First-principles data

Crystal	Symmetry	Theory	Remark	Result
3C-silicon carbide	-	r2SCAN+rVV10	-	conventional cell volume 82.40 Å³; number of atoms in the cell 8
K2GeP2	Ibam, No. 72	r2SCAN+rVV10	-	conventional cell volume (Z = 4) 557.0 Å³
magnesium oxide (MgO)	-	MACE-MPA-0+D3(BJ) (machine-learned potential)	-	conventional cell volume (8 atoms) 74.63 Å³
Hf2GeAs3	P-4m2, No. 115	DFT (r2SCAN)	-	conventional cell volume 111.5 Å³; number of formula units Z 1
LaO	Fddd	r2SCAN+rVV10	-	conventional cell volume 801.3 Å³; number of formula units Z 16; volume per atom 25.04 Å³
Ga2PAs	P3m1	DFT (PBEsol)	-	conventional cell volume 87.09 Å³; number of atoms in the cell 4
Te2Se	P6_3mc, No. 186	r2SCAN+rVV10	-	conventional cell volume 182.8 Å³; number of formula units Z 2
LaCuSb2 (lanthanum copper antimonide)	P4/nmm, No. 129	DFT (PBE)	-	conventional cell volume 201.6 Å³; number of formula units Z 2
zinc telluride (ZnTe)	-	PET-OMat-S+D3(BJ) (machine-learned potential)	-	conventional cell volume 225.6 Å³; number of formula units Z 4
CuRb5SbAs	R3m, No. 160	optPBE-vdW	-	conventional cell volume (hexagonal axes) 914.6 Å³; number of formula units Z 3
BaSrZn intermetallic	P4/nmm, No. 129	vdW-DF-cx	-	conventional cell volume 226.0 Å³; number of formula units Z 2
Hf3SnS8 (hafnium tin sulfide)	P2, No. 3	DFT (PBEsol)	-	conventional cell volume (12 atoms) 257.5 Å³
Cs2HfVBr6 (cesium hafnium vanadium bromide)	P-3m1, No. 164	DFT (PBEsol)	-	conventional cell volume 300.1 Å³; number of atoms in the cell 10; volume per atom 30.01 Å³
gallium phosphide (GaP)	-	RPBE	-	conventional cell volume (8 atoms) 171.3 Å³
CoCuAl5 intermetallic	R3m, No. 160	DFT (PBEsol)	-	conventional cell volume (hexagonal axes) 297.3 Å³; number of formula units Z 3; volume per atom 14.16 Å³
MgCdS2 (magnesium cadmium sulfide)	Cm, No. 8	r2SCAN0	-	conventional cell volume 380.1 Å³; number of formula units Z 4; volume per atom 23.75 Å³
Ru2Ga2Cu3CaO12	Pn-3, No. 201	DFT (r2SCAN)	-	conventional cell volume (40 atoms) 398.8 Å³
Sn4Si4C5Ge3	Pm	DFT (r2SCAN)	-	conventional cell volume (16 atoms) 271.7 Å³; volume per atom 16.98 Å³
SiSe2	C2221	r2SCAN+D3(BJ)	-	conventional cell volume 667.7 Å³; number of atoms in the cell 24
W2S3Se	Cm	PBE+D3(BJ)	-	conventional cell volume (24 atoms) 432.2 Å³
RbAu3 intermetallic	P6/mmm, No. 191	DFT (r2SCAN)	-	conventional cell volume 120.2 Å³; number of atoms in the cell 4
BaCeN2 (barium cerium nitride)	P6_3/mmc, No. 194	DFT (r2SCAN)	-	conventional cell volume 297.1 Å³; number of atoms in the cell 16
HgZnSe2 (mercury zinc selenide)	P3m1, No. 156	PET-OMAD-S (machine-learned potential)	-	conventional cell volume 101.7 Å³; number of formula units Z 1; volume per atom 25.43 Å³
magnesium pyroarsenate (Mg2As2O7)	Fd-3m, No. 227	HSEsol	-	conventional cell volume 822.8 Å³; number of atoms in the cell 88; volume per atom 9.350 Å³
Y2AsO2	I4/mmm, No. 139	hybrid DFT (HSE06)	-	conventional cell volume (Z = 2) 181.8 Å³
GaB3As4	R3m, No. 160	DFT (LDA)	-	conventional cell volume (hexagonal axes, Z = 3) 368.1 Å³; volume per atom 15.34 Å³
clausthalite (lead selenide)	-	GFN1-xTB (tight binding)	-	conventional cell volume (8 atoms) 207.8 Å³
Ga2CS	P3m1	DFT (LDA)	-	conventional cell volume (4 atoms) 61.97 Å³
CdCu2GeS2Te2	P1, No. 1	PET-OMat-S (machine-learned potential)	-	conventional cell volume (Z = 2) 394.5 Å³
BST50 (BaSrTi2O6)	Fm-3m, No. 225	DFT (PBEsol)	doubtful: the cells may differ in a second way, such as a distortion that only some of them made, so their differences needn't come from the stated change	conventional cell volume (40 atoms) 490.2 Å³; volume per atom 12.26 Å³
CuRhNi2Al2	Amm2	r2SCAN+rVV10	-	conventional cell volume 145.3 Å³; number of formula units Z 2; volume per atom 12.11 Å³
BiSbSeTe2	P2/m, No. 10	rVV10	-	conventional cell volume (10 atoms) 331.4 Å³; volume per atom 33.14 Å³